{"compound": "hexagonal Ga₂S₃", "space_group": "P6₁, #169", "system": "evaluated at temperature T = 300 K", "method": "r2SCAN meta-GGA", "upper cut-off frequency enclosing 50% of the integrated spectral thermal conductivity κ(ω) for 100 nm grains [cm-1]": 52, "upper cut-off frequency enclosing 90% of the integrated spectral thermal conductivity κ(ω) for 100 nm grains [cm-1]": 104}
{"compound": "scheelite ZrGeO₄", "experiment": "a = 4.871, c = 10.57 Å (scheelite)", "method": "revPBE", "a [angstrom]": 4.933, "length of lattice vector c [angstrom]": 10.791}
{"compound": "trigonal Ti₃SBr₄Cl₃", "space_group": "P3, #143", "method": "r²SCAN+U+rVV10", "m_e* [m0]": 16.00}
{"compound": "HfNI", "space_group": "R-3m", "system": "at 300 K", "method": "r²SCAN+rVV10", "phonon thermal conductivity [W/(m K)]": 14, "monoisotopic lattice thermal conductivity [W/(m K)]": 14, "phonon thermal conductivity for a grain size of 100 nm [W/(m K)]": 8.1, "lattice contribution to the thermal diffusivity [mm²/s]": 8.0, "C_V per unit volume [MJ/(m³ K)]": 1.70, "C_v-weighted anharmonic phonon linewidth as % of frequency": 0.86}